Computed values

- CsRbNaAlH6 in F-43m: SCAN unit cell volume (40 atoms) 593.9 Å³
- Mn3Sm2Sb4S12 in No. 12: AM05 unit cell volume 881.6 Å³, number of formula units Z 2, volume per atom 20.99 Å³
- GaFeMnW in No. 111: N12 unit cell volume (Z = 4) 197.2 Å³
- SrAgSn in P-6m2: r2SCAN+D3(BJ)-ATM unit cell volume (3 atoms) 81.75 Å³, volume per atom 27.25 Å³
- Ca2GaRuO6 in P21/c: DFT-r2SCAN unit cell volume 222.4 Å³, number of formula units Z 2
- KLa2FeO6 in R-3: DFT-PBEsol unit cell volume (hexagonal axes, 30 atoms) 418.0 Å³, volume per atom 13.93 Å³
- GaIn5As6 in No. 156: DFT-PBEsol unit cell volume (Z = 1) 327.5 Å³, volume per atom 27.29 Å³
- NiN4H10S2O8 in No. 2: r2SCAN+U+rVV10 unit cell volume (Z = 1) 207.0 Å³
- Si2Te3 in No. 162: DFT (LDA) unit cell volume (Z = 2) 266.7 Å³, volume per atom 26.67 Å³
- Cd2P2O7 in No. 12: MACE-MPA-0+D3(BJ) (machine-learned potential) unit cell volume 279.9 Å³, number of atoms in the cell 22, volume per atom 12.72 Å³
- InNi3Mn2 in No. 164: DFT-r2SCAN unit cell volume (Z = 2) 159.4 Å³
- Sn2Rb2H5Br in No. 123: DFT-PBE unit cell volume (10 atoms) 227.3 Å³, volume per atom 22.73 Å³
- Lu2TeS in R-3m: DFT (LDA) unit cell volume (hexagonal axes) 261.9 Å³, number of formula units Z 3
- ZnCdSe2 in No. 115: DFT (LDA) unit cell volume 99.78 Å³, number of formula units Z 1
- zinc-blende ZnS in F-43m: DFT-r2SCAN unit cell volume (Z = 4) 156.3 Å³
- Sn2Pt2Ba in No. 11: DFT-r2SCAN unit cell volume 242.6 Å³, number of formula units Z 2
- PdPtCa4 in No. 12: DFT-r2SCAN unit cell volume 389.8 Å³, number of atoms in the cell 12
- Nb4C3 in R-3m: r2SCAN+rVV10 unit cell volume (hexagonal axes, Z = 3) 261.0 Å³
- BiSeI in No. 62: r2SCAN+rVV10 unit cell volume 395.6 Å³, number of formula units Z 4
- AgBa2TeO6 in No. 87: DFT-r2SCAN unit cell volume 295.0 Å³, number of atoms in the cell 20
- ThMgI2Br4 in No. 12: DFT (LDA) unit cell volume (16 atoms) 552.6 Å³, volume per atom 34.54 Å³
- GaMn2Ge in No. 107: HSE12s (remark: doubtful: it relaxed to a cell whose proportions differ from the given one's by over 8%) unit cell volume 145.7 Å³, number of atoms in the cell 8
- wurtz-stannite CdCu2SiS4: DFT-HSE06 unit cell volume 311.3 Å³, number of atoms in the cell 16, volume per atom 19.46 Å³
- SnMg2S2Te in No. 156: DFT-r2SCAN unit cell volume 136.3 Å³, number of atoms in the cell 6